Calculated properties

Crystal; Symmetry; Theory; Result
NaNbN2; R-3m; r²SCAN; conventional cell volume (hexagonal axes, Z = 3) 142.5 Å³
GeBi2S2Te2; I-4m2; GGA-PBEsol; volume of the conventional unit cell (14 atoms) 406.0 Å³
TlIn4S5Br; Pmn21; r²SCAN+rVV10; "unit cell volume (Z = 2) 536.4 Å³; volume per atom 24.38 Å³"
Y6AuZn2; Immm; r²SCAN; cell volume (Z = 4) 947.9 Å³